When GaLa6Si2 [P-62m, #189] is calculated with r²SCAN+rVV10, the M_tot is 0.00 μB per formula unit. When InPt2Ca2 [C2/c, #15] is calculated with r2SCAN, the M_tot is 0.00 μB per formula unit. We ran PBEsol on Co2RuFeY4 [Pm, #6] (remark: another spin order may be lower) and found that its M_tot is 2.00 μB per formula unit. When LuY3Cu4Ge2Si2 [Cmcm] is calculated with r²SCAN+rVV10, the M_tot is 0.00 μB per formula unit. When V7TiAl7BO28 [P1, #1] is calculated with HSE06 (remark: the magnetic order is undecided), the M_tot is 5.00 μB per formula unit. When Mn2MgS3 [P6_3/mcm, #193] is calculated with r2SCAN, the M_tot is 0.00 μB per formula unit. When MnTeO3 [Pnma, #62] is calculated with r²SCAN+U, the M_tot is 0.00 μB per formula unit. We ran r2SCAN on Al2Ga3ZnAs6 [P-4m2, #115] and found that its M_tot is 0.00 μB per formula unit.